Q: What does PBE+D3(BJ) give for ZnGeN$_{2}$ (P$\bar{6}$m2)?
A: The conventional cell volume is 51.74 Å³, the number of formula units Z is 1 and the volume per atom is 12.93 Å³.

Task: estimate the GGA-PBEsol result for PuGa (I4/mmm).
Answer: unit cell volume 327.5 Å³, number of formula units Z 8 and volume per atom 20.47 Å³

Task: estimate the r2SCAN+D3(BJ) result for zincblende CdS.
Answer: conventional cell volume 199.7 Å³ and number of atoms in the cell 8

Task: estimate the r²SCAN result for the zirconium manganese silicide ZrMn$_{6}$Si$_{6}$ (P6/mmm).
Answer: unit cell volume 168.7 Å³ and number of atoms in the cell 13

Task: estimate the r²SCAN result for Heusler ScNi$_{2}$In.
Answer: cell volume V (16 atoms) 240.8 Å³

Task: estimate the LDA result for the cadmium zinc tin oxide CdZnSnO$_{4}$ (Pmma).
Answer: volume of the unit cell 175.0 Å³, number of formula units Z 2 and volume per atom 12.50 Å³

Q: What does SevenNet-l3i5 (machine-learned potential) give for Pu$_{2}$SOF$_{2}$ (P$\bar{4}$m2)?
A: The unit cell volume (Z = 1) is 103.7 Å³ and the volume per atom is 17.28 Å³.

Q: What does r²SCAN give for CuPN$_{2}$ (I$\bar{4}$2d)?
A: The volume of the conventional unit cell is 153.1 Å³ and the number of formula units Z is 4.